Computed values

r2SCAN run on non-crystalline Co–Y–P (88 at.% Co, 7 at.% Y and 5 at.% P) (remark: a learned potential made the glass) finished: density ρ = 8.165 g/cc, ΔE_f = -0.007 eV per atom
HSE06 + SOC run on tetragonal Ir₅Sb₅Ta₄ (space group I4̄), CB electrons finished: (PF/τ)_max (300 K) = 8.4 ×10¹⁰ W/(m K² s), (PF/τ)_max (600 K) = 19 ×10¹⁰ W/(m K² s), (PF/τ)_max (900 K) = 26 ×10¹⁰ W/(m K² s)
r2SCAN+rVV10 shifted to the HSE06 gap run on tetragonal Br₂Cl₄K₂Se (space group I4/mmm) finished: calculated E_onset − E_g = 0.49 eV, energy at which direct absorption first reaches 10 per micrometre = 3.11 eV, α at 589 nm (direct transitions only) = 0.00 per μm, ideal solar cell efficiency for a 0.5 μm thick absorber with direct absorption only = 3.4 %
r2SCAN+rVV10 run on Bi14O14(TeO3)4Te3 (space group Fmm2) finished: volume per atom = 17.5 Å³/atom
r2SCAN run on rhombohedral HIN₂Sr₄ (space group R3̄m) finished: absolute value of the nuclear quadrupole coupling constant of hydrogen = 0.0007 MHz, max. NQR freq. (H) = 0.0005 MHz, electric field gradient V_zz at I = 21.5 ×10²¹ V/m², EFG asymmetry (I) = 0.00, absolute value of the nuclear quadrupole coupling constant of iodine = 357 MHz, max. NQR freq. (I) = 107 MHz
r2SCAN + SOC run on trigonal In₂Se₃ (space group P3̄m1), hole transport (remark: The undoped crystal's own electrons and holes change the coefficient by 10 μV/K or more up to 10¹⁸ per cm³ at 300 K, up to 10²⁰ at 600 K and up to 10²⁰ at 900 K, and the second set's often at heavier doping and lower temperature too. Those values, of which some even have their sign reversed, hang on the gap, and on giving electrons and holes the same relaxation time. r2SCAN usually makes a gap too narrow. HSE06 gives these bands a gap of 0.60 eV) finished: Seebeck coefficient S at T = 600 K and doping concentration 1e+18 cm⁻³ = -100 μV/K, Seebeck coefficient S at T = 600 K and doping concentration 1e+19 cm⁻³ = 58 μV/K, Seebeck coefficient S at T = 600 K and doping concentration 1e+20 cm⁻³ = 337 μV/K, Seebeck coefficient S at T = 600 K and doping concentration 1e+21 cm⁻³ = 165 μV/K
r2SCAN run on tetragonal O₆Pd₂Sb (space group P4₂/mnm) finished: volume per atom = 11.2 Å³/atom
r2SCAN with HSE06 band edges run on tetragonal BeCu₂Se₄Si (space group I4̄2m), point defect Ni(Cu), at the defect's most favorable μ limit (remark: further charges may be stable) finished: defect formation energy at the valence band maximum (q = +1) = 1.14 eV, defect formation energy at the valence band maximum (q = 0) = 1.07 eV, defect formation energy at the valence band maximum (q = -1) = 2.54 eV
r2SCAN run on orthorhombic AgAl₂MgSr (space group Imm2) finished: small-sphere absorption in water over the 400–700 nm range = 18 μm²/μm³, small-sphere absorption in water over the 700–1350 nm range = 6.2 μm²/μm³
the study of adsorption in HSE06+D4 (starting from r2SCAN+rVV10's structures) run on trigonal Ga₂Mg₂Te₅ (space group P3̄m1), (0001)-oriented surface (remark: at this coverage) finished: adsorption energy ΔE_H calculated with HSE06+D4 = 1.51 eV
r2SCAN run on tetragonal AlFe₂GaRu₄ (space group P4/mmm) finished: log-log slope of magnetic moment versus volume = 0.75, modulus of hydrostatic compression = 233 GPa
r2SCAN+rVV10 shifted to the HSE06 gap run on C12H17MnN3 (space group P-1) finished: 589 nm refractive index along an indicatrix axis inclined at 42° to b = 1.64, 589 nm refractive index for polarization 47° off the c-axis = 1.75, n (λ = 589 nm, E at 14° to a) = 1.75